DFT results

r2SCAN+rVV10 run on NbNaSe2 (space group #187) finished: conventional cell volume = 81.20 Å³, number of formula units Z = 1, volume per atom = 20.30 Å³
r2SCAN+rVV10 run on EuLaSb (space group #139) finished: cell volume = 387.0 Å³, number of atoms in the cell = 12, volume per atom = 32.25 Å³
MACE-MPA-0 (machine-learned potential) run on Pb3SSe2 (space group #71) finished: unit cell volume = 351.0 Å³, number of atoms in the cell = 12
HSE06 run on Mn3Al2Hf (space group #123) finished: conventional cell volume (Z = 1) = 100.7 Å³
r2SCAN+D3(BJ)-ATM run on YPSe4 (space group #2) finished: cell volume (12 atoms) = 326.5 Å³, volume per atom = 27.21 Å³
r2SCAN run on C15b Ni5Hf finished: conventional cell volume (Z = 4) = 288.7 Å³, volume per atom = 12.03 Å³
PBEsol run on HgAs2 (space group #98) finished: volume of the unit cell (Z = 4) = 303.2 Å³
r2SCAN run on CuPt5Ni2Y2 (space group #127) finished: conventional cell volume (Z = 2) = 322.6 Å³
SevenNet-0 (machine-learned potential) run on bismuth phosphate (space group #63) finished: volume of the conventional unit cell = 332.3 Å³, number of formula units Z = 4, volume per atom = 13.85 Å³
PBEsol run on Al5Ti4 (space group #139) finished: unit cell volume = 284.7 Å³, number of formula units Z = 2
vdW-DF-cx run on LiI (space group P63mc) finished: unit cell volume (Z = 2) = 134.9 Å³
AM05 run on CaCdAg4S4 (space group C2/m) finished: unit cell volume (20 atoms) = 393.5 Å³